Calculated properties

ordered LaSe1.75S0.25 in P1, holes
functional: r²SCAN+SOC
remark: The undoped crystal's own electrons and holes change the coefficient by 10 μV/K or more up to 10¹⁹ per cm³ at 600 K and up to 10¹⁹ at 900 K, and the second set's often at heavier doping and lower temperature too. Those values hang on the gap, and on giving electrons and holes the same relaxation time. r2SCAN usually makes a gap too narrow
absolute Seebeck coefficient S(T = 900 K) at doping level N = 1e+18 cm⁻³: 177 uV/K
absolute Seebeck coefficient S(T = 900 K) at doping level N = 1e+19 cm⁻³: 279 uV/K
absolute Seebeck coefficient S(T = 900 K) at doping level N = 1e+20 cm⁻³: 250 uV/K
absolute Seebeck coefficient S(T = 900 K) at doping level N = 1e+21 cm⁻³: 68 uV/K

Ca2Sn2Bi in P4/mbm
functional: r²SCAN+rVV10
V_zz at the Bi nucleus: -79.7 ×10²¹ V/m²
(V_xx − V_yy)/V_zz at the Bi site: 0.00
magnitude of the Bi quadrupole coupling constant: 813 MHz
highest ν_NQR(Bi): 136 MHz